DFT results

| formula | space group | functional | result |
|---|---|---|---|
| CI4 | I-42m | rVV10 | conventional cell volume (Z = 2) 362.8 Å³; volume per atom 36.28 Å³ |
| NbS₆SnZr | P3m1 | PBE | conventional cell volume (9 atoms) 193.1 Å³; volume per atom 21.46 Å³ |
| PbSeSnTe | R3m | PBE | unit cell volume (hexagonal axes) 378.6 Å³; number of atoms in the cell 12 |
| ordered Mo₀.₅W₀.₅O₃ | P-1 | PBE+rVV10L+U | volume of the unit cell 214.7 Å³; number of atoms in the cell 16; volume per atom 13.42 Å³ |
| AsGaIn₄Sb₄ | I-4m2 | SevenNet-l3i5 (machine-learned potential) | volume of the conventional unit cell 674.7 Å³; number of formula units Z 2; volume per atom 33.73 Å³ |
| PbSe₂Zn | P-6m2 | rev-vdW-DF2 | unit cell volume (8 atoms) 247.0 Å³; volume per atom 30.88 Å³ |
| C₁₄H₁₀N₄O₄ | P-1 | HSE06+D3 | unit cell volume 336.7 Å³; number of atoms in the cell 32 |
| CdHgZn2Se4 | Pm | WC | conventional cell volume (8 atoms) 201.8 Å³ |